Computed values

With rVV10, we obtain for I6 V1 Zr1 (P-31m, trigonal) (remark: not the ground state) a conventional cell volume (Z = 1) of 297.7 Å³ and a volume per atom of 37.22 Å³.
Calculations on Na3 P1 S1 Se3 (R3m, rhombohedral) with mBEEF yield a volume of the conventional unit cell (hexagonal axes, 24 atoms) of 575.7 Å³.
Calculations on Hf2WAu (Cmmm) with HISS yield a unit cell volume of 151.5 Å³ and a number of formula units Z of 2.
With PET-OMAD-S (machine-learned potential), we obtain for Rh1 Ta1 (Pmma, orthorhombic) a volume of the conventional unit cell of 184.6 Å³ and a number of atoms in the cell of 12.
Calculations on briartite (Cu2FeGeS4) with r2SCAN+U yield a unit cell volume (16 atoms) of 298.7 Å³.
With r2SCAN-L, we obtain for As1 Ba2 Ca4 P2 Sb1 (I4mm, tetragonal) a cell volume of 737.4 Å³, a number of formula units Z of 2 and a volume per atom of 36.87 Å³.
Calculations on ordered Sn0.25Si0.25Ge0.5 (P-4m2, tetragonal) with GFN1-xTB (tight binding) yield a volume of the conventional unit cell of 101.0 Å³ and a number of atoms in the cell of 4.
Calculations on Be2 Cd3 Se4 Te1 (Imm2, orthorhombic) with LDA yield a unit cell volume (Z = 2) of 464.9 Å³.